DFT results

With PET-MAD-S 1.6 (machine-learned potential), we obtain for Ba3SrNb2O9 (space group P-3m1) a unit cell volume (Z = 1) of 234.8 Å³. Calculations on PtFeMn2 (space group Immm) with r²SCAN yield a conventional cell volume (Z = 2) of 110.2 Å³ and a volume per atom of 13.77 Å³. With r2SCAN+D4, we obtain for stibnite-type BiSbSe3 a cell volume (20 atoms) of 571.6 Å³. With DFT-LDA, we obtain for Zr4PdHg (space group P4/mmm) a cell volume V (Z = 1) of 119.2 Å³ and a volume per atom of 19.87 Å³. Calculations on ScSb3Te6 (space group R-3m) with HSE06+D3 yield a cell volume V (hexagonal axes, Z = 6) of 1794 Å³. Calculations on ScNa3F2Br4 (space group I4/mmm) with PET-MAD-S 1.6 (machine-learned potential) yield a conventional cell volume of 694.3 Å³ and a number of formula units Z of 2. Calculations on Co2YCaGe2 (space group C2/m) with HSE yield a cell volume of 223.1 Å³ and a number of atoms in the cell of 12. With r2SCAN+rVV10, we obtain for Os2RbO6 beta-pyrochlore a volume of the conventional unit cell of 1039 Å³ and a number of atoms in the cell of 72. Calculations on Ra2NaO6Br (space group Fm-3m) with GGA-PBEsol yield a volume of the unit cell of 573.3 Å³ and a number of atoms in the cell of 40. With BLYP, we obtain for SiGe (space group P3m1) a volume of the unit cell of 141.9 Å³ and a number of formula units Z of 3. With SevenNet-0 (machine-learned potential), we obtain for Ti2PbSiO8 (space group P3m1) a cell volume V of 301.4 Å³, a number of atoms in the cell of 12 and a volume per atom of 25.12 Å³. Calculations on Ta2YLaS8 (space group Cm) with PET-OMat-S (machine-learned potential) yield a unit cell volume (Z = 2) of 573.4 Å³. With r2SCAN+rVV10, we obtain for Zn3ONBr (space group P3m1) a unit-cell volume (Z = 1) of 94.44 Å³. With r2SCAN+rVV10, we obtain for PbCdSe2 (space group Pmmn) a volume of the conventional unit cell (Z = 2) of 234.3 Å³. With r²SCAN, we obtain for Zn5S3SeTe (space group R3m) a unit-cell volume (hexagonal axes) of 656.5 Å³ and a number of formula units Z of 3. Calculations on TiGeSi (space group Cmcm) with r²SCAN yield a unit cell volume (Z = 4) of 182.9 Å³ and a volume per atom of 15.24 Å³.